DFT results

Crystal & Space group & Theory & Remark & Result \\
\hline
SnCdSeTe & R3m & LDA & - & cell volume (hexagonal axes) 314.3 Å³; number of formula units Z 3 \\
Li5ICl4 & R-3m & r2SCAN & - & unit cell volume (hexagonal axes) 566.1 Å³; number of formula units Z 3; volume per atom 18.87 Å³ \\
hexagonal CsPdF$_{3}$ & P6$_{3}$/mmc & r2SCAN & - & unit cell volume 194.6 Å³; number of formula units Z 2; volume per atom 19.46 Å³ \\
tetragonal NaCuSe & P4/nmm & PBE & - & cell volume V (6 atoms) 116.3 Å³ \\
claudetite II (As2O3) & P21/c & HSE06+D3 & - & volume of the conventional unit cell 317.8 Å³; number of atoms in the cell 20 \\
Fr2Am3O6 & C2/m & r2SCAN & - & unit cell volume (Z = 2) 477.0 Å³; volume per atom 21.68 Å³ \\
rhombohedral InSe & - & rev-vdW-DF2 & - & unit cell volume (hexagonal axes, Z = 6) 358.5 Å³ \\
monoclinic K$_{2}$Cu$_{9}$CdV$_{6}$O$_{26}$ & Pm & r2SCAN+U & - & volume of the conventional unit cell (Z = 1) 539.9 Å³; volume per atom 12.27 Å³ \\
monoclinic Cu$_{3}$AgZn$_{2}$Si$_{2}$Te$_{8}$ & C2 & r2SCAN & - & volume of the unit cell 876.5 Å³; number of formula units Z 2; volume per atom 27.39 Å³ \\
monoclinic Ba$_{6}$PtS$_{5}$ & C2/m & r2SCAN+rVV10 & - & cell volume (24 atoms) 780.2 Å³ \\
Ge7C & P-43m & MACE-MPA-0 (machine-learned potential) & - & volume of the unit cell (8 atoms) 159.3 Å³; volume per atom 19.91 Å³ \\
Na2HgF4 & I41/amd & r2SCAN & - & unit cell volume 375.5 Å³; number of atoms in the cell 28 \\
rhombohedral Na$_{2}$LiRh$_{3}$S$_{6}$ & R-3 & HSE12s & - & unit-cell volume (hexagonal axes, 36 atoms) 612.5 Å³; volume per atom 17.01 Å³ \\
calcite CaCO$_{3}$ & R-3c & r2SCAN+rVV10 & - & unit cell volume (hexagonal axes, 30 atoms) 363.0 Å³ \\
L12 VRh$_{3}$ & - & MACE-MPA-0 (machine-learned potential) & - & volume of the unit cell (Z = 1) 55.72 Å³ \\
orthorhombic AgSn & Cmcm & PET-MAD-S 1.6 (machine-learned potential) & doubtful: it relaxed to a cell whose proportions differ from the given one's by over 8% & cell volume 174.3 Å³; number of formula units Z 4 \\
monoclinic CdHg$_{2}$ZnS$_{4}$ & Cm & PBE & - & conventional cell volume (16 atoms) 397.9 Å³ \\
tetragonal ZrCuSi$_{2}$ & P4/nmm & PBE & - & volume of the conventional unit cell (8 atoms) 125.0 Å³ \\
rhombohedral Co$_{6}$HgSn & R-3m & PBEsol & - & conventional cell volume (hexagonal axes, 24 atoms) 304.0 Å³; volume per atom 12.67 Å³ \\
rhombohedral GeSbSe$_{3}$ & R-3 & PET-OMat-S+D3(BJ) (machine-learned potential) & - & unit cell volume (hexagonal axes, Z = 6) 779.3 Å³ \\
MnPtP & P4/nmm & r2SCAN+rVV10 & doubtful & unit cell volume (6 atoms) 91.00 Å³ \\
monoclinic GaAl$_{2}$NSb$_{2}$ & Cm & LDA & - & unit cell volume 245.6 Å³; number of atoms in the cell 12 \\
tetragonal TiNb & I4/mmm & PET-OMAD-S (machine-learned potential) & - & unit cell volume 270.5 Å³; number of atoms in the cell 16 \\
cubic FeRu$_{3}$ & Pm-3m & r2SCAN & - & unit cell volume 52.84 Å³; number of formula units Z 1 \\
La5Sn3I & P63/mcm & r2SCAN & - & unit cell volume (Z = 2) 595.1 Å³ \\
trigonal GeSn$_{2}$SSe$_{2}$ & P3m1 & PBEsol & - & conventional cell volume (Z = 1) 143.6 Å³ \\
LaMg9Ag3 & C2/m & r2SCAN & - & cell volume 567.1 Å³; number of formula units Z 2 \\
CoAl5 & P2/m & PET-OMat-S (machine-learned potential) & - & cell volume V (6 atoms) 88.10 Å³ \\
tetragonal CaZn & P4/mmm & PBEsol & - & conventional cell volume (Z = 1) 47.15 Å³ \\
orthorhombic BaSi$_{6}$ON$_{8}$ & Imm2 & r2SCAN & - & unit cell volume 382.1 Å³; number of atoms in the cell 32 \\
monoclinic C$_{11}$H$_{14}$N$_{4}$O$_{9}$ & P2$_{1}$ & r2SCAN+rVV10 & - & volume of the unit cell 686.3 Å³; number of formula units Z 2 \\
CoZr4N5 & I4/m & HSE06 & not the ground state & conventional cell volume (Z = 2) 231.2 Å³; volume per atom 11.56 Å³ \\